Computed values

Al₃InP₂Sb₂ (Cm) was studied in PBEsol, where its cell volume V (16 atoms) equals 413.7 Å³. Within PBEsol+D3, In₂CdS₄ (Fd3̄m) is found to have a volume of the unit cell of 1240 Å³, a number of atoms in the cell of 56 and a volume per atom of 22.15 Å³. Within r2SCAN+D3(BJ), Ga₂SeS (P2₁/m) is found to have a unit cell volume of 184.6 Å³ and a number of atoms in the cell of 8. Within PET-MAD-S 1.6 (machine-learned potential), ZnHgSe₂ (Cm) is found to have a unit cell volume of 415.4 Å³ and a number of formula units Z of 4. Within r2SCAN+rVV10, RuSi₄P₄ (P1) is found to have a cell volume of 150.5 Å³, a number of formula units Z of 1 and a volume per atom of 16.72 Å³. WSiO₄ (I4̄m2) was studied in PBEsol, where its cell volume equals 128.6 Å³ and its number of atoms in the cell equals 12. rock-salt ZrN was studied in BLYP, where its unit cell volume equals 100.3 Å³ and its number of formula units Z equals 4. CsCaCl3 (R-3) was studied in r2SCAN+rVV10, where its unit cell volume (hexagonal axes) equals 1025 Å³ and its number of formula units Z equals 6. Within mBEEF, HfLaP₂ (R3̄m) is found to have a volume of the unit cell (hexagonal axes) of 259.7 Å³, a number of atoms in the cell of 12 and a volume per atom of 21.65 Å³. CdMgGe₂P₄ (I4̄) was studied in LDA, where its unit cell volume equals 342.8 Å³ and its number of atoms in the cell equals 16. Within PBEsol, SnGeSiCO8 (Imm2) is found to have a unit cell volume (Z = 2) of 282.6 Å³. Within PBE, TaWGeSi3 (Amm2) is found to have a volume of the unit cell of 175.0 Å³ and a number of atoms in the cell of 12.